We ran DFT (r2SCAN) on hexagonal BiN2SnTi4 (P-6m2, hexagonal) and found that its mean net atomic charge of Ti from Bader analysis is 1.41 e, its mean net atomic charge of Sn from Bader analysis is -0.90 e, its mean net atomic charge of Bi from Bader analysis is -0.83 e and its mean net atomic charge of N from Bader analysis is -1.96 e. We ran hybrid DFT (HSE06) on Li3MnSbO6 (C2) and found that its maximum absolute site-projected moment within Mn spheres is 2.65 Bohr magnetons. We ran hybrid DFT (HSE06) on BeTe(100) [F-43m] on Ga2AsP(001) [P-4m2] [zincblende (100)], coincidence cell 4 (remark: not checked against measurements) and found that its valence band offset (BeTe relative to Ga2AsP) is 0.41 eV and its conduction band offset (BeTe relative to Ga2AsP) is 1.02 eV. When stibiocolumbite (NbO4Sb) is calculated with r²SCAN, corrected for spin-orbit coupling, the heat of formation is -2.30 eV per atom. When YSc5N6 (C2/m) is calculated with DFT (r2SCAN), the dominant Raman mode frequency is 263 1/cm, the integrated intensity of the strongest Raman line as a percentage of the total is 33, the Raman scattering efficiency S of the strongest mode is 230 ×10⁻⁹ per cm per sr, the sum of the scattering efficiencies of all Raman lines is 710 ×10⁻⁹ per cm per sr and the mean optical dielectric constant is 10.17. When monoclinic CaSc2Te4 (C2/m, monoclinic) is calculated with DFT (r2SCAN), the heat of formation is -1.57 eV per atom. When CaMgPt2Si2 (P-3m1) is calculated with DFT (r2SCAN), the magnitude of e²qQ/h at the Mg site is 3.86 MHz, the highest Mg NQR frequency is 1.16 MHz, the silicon electric field gradient (V_zz) is 5.46 ×10²¹ V/m² and the electric field gradient asymmetry η at the silicon nucleus is 0.00. When orthorhombic Cd4MgSeTe4 (Imm2, orthorhombic) is calculated with hybrid DFT (HSE06), the theoretical band-gap energy is 1.71 eV.